With r2SCANh, we obtain for NiK₂S₂ (space group #72) a unit cell volume of 513.6 Å³ and a number of formula units Z of 4.
With DFT (PBEsol), we obtain for YInSi2O7 (space group C2) a volume of the unit cell (22 atoms) of 274.3 Å³ and a volume per atom of 12.47 Å³.
With AM05, we obtain for rubidium aluminate (space group #122) a conventional cell volume (16 atoms) of 251.4 Å³.
Calculations on brookite TiO2 (space group Pbca) with DFT (r2SCAN) yield a unit cell volume (24 atoms) of 257.3 Å³.
With DFT (r2SCAN), we obtain for PtTa (space group #38) a unit cell volume of 198.5 Å³ and a number of atoms in the cell of 12.
Calculations on Sr₆As₃ICl₂ (space group #12) with MACE-MPA-0 (machine-learned potential) yield a cell volume V of 810.0 Å³ and a number of formula units Z of 2.
With DFT (PBEsol), we obtain for Ga₃B₂NAs₄ (space group #160) a conventional cell volume (hexagonal axes) of 495.6 Å³ and a number of atoms in the cell of 30.
Calculations on ZnNa₂Ge₂S₆ (space group #9) with vdW-DF3-opt2 yield a volume of the conventional unit cell of 1007 Å³ and a number of atoms in the cell of 44.
Calculations on NbYSe₄ (space group #187) with optB88-vdW yield a conventional cell volume of 153.1 Å³ and a number of atoms in the cell of 6.
With vdW-DF, we obtain for AlB₃N₄ (space group #215) a unit cell volume (8 atoms) of 57.95 Å³ and a volume per atom of 7.244 Å³.
Calculations on GaCo₂Nb₂Sb (space group #122) with vdW-DF2 yield a cell volume of 428.5 Å³, a number of atoms in the cell of 24 and a volume per atom of 17.85 Å³.
With r2SCAN+U, we obtain for Cu₂₀O₄₀As₇P (space group #1) a cell volume of 781.3 Å³ and a number of atoms in the cell of 68.
Calculations on hexagonal diamond Si (space group P63/mmc) with CHGNet 0.3.0 (machine-learned potential) yield a cell volume V of 81.29 Å³ and a number of atoms in the cell of 4.
With DFT (PBE), we obtain for zinc silicon nitride (space group #166) a cell volume (hexagonal axes) of 105.7 Å³, a number of atoms in the cell of 12 and a volume per atom of 8.806 Å³.
With DFT (r2SCAN), we obtain for Zn₂Au₂CaBa (space group #12) a cell volume V of 295.5 Å³ and a number of formula units Z of 2.
Calculations on MnGaCu₂Se₄ (space group #121) with DFT (PBEsol) yield a unit cell volume of 343.7 Å³, a number of formula units Z of 2 and a volume per atom of 21.48 Å³.